First-principles data

AlB3N4 (P63mc); PBEsol; unit cell volume (16 atoms) 111.5 Å³
KSn2Se4 (Cm); r2SCAN; volume of the conventional unit cell 939.8 Å³; number of atoms in the cell 28